First-principles data

r²SCAN+rVV10 with HSE06 band edges predicts that O on As's site in orthorhombic SiAs2 (space group Pbam) (site 4g at 0.17 0.29 0) has a (+1/0) donor level above the valence band of 0.35 eV, a (+1/0) donor level below the conduction band of 1.15 eV, a (0/−1) acceptor level above the valence band of 0.96 eV and a (0/−1) acceptor level below the conduction band of 0.54 eV.

hybrid DFT (HSE06) predicts that a Ti interstitial (Ti_i) in Ba2TiS4 (space group Pnma) (remark: From another starting structure this defect rearranged the whole cell, so a lower form exists, its energies are upper limits, and its levels may be wrong) has a (+4/+3) transition level above the valence band of 0.40 eV, a (+4/+3) transition level below the conduction band of 2.56 eV, a (+3/+2) triple donor level above the valence band of 1.13 eV, a (+3/+2) triple donor level below the conduction band of 1.82 eV, a (+2/+1) double donor level above the valence band of 2.14 eV and a (+2/+1) double donor level below the conduction band of 0.82 eV.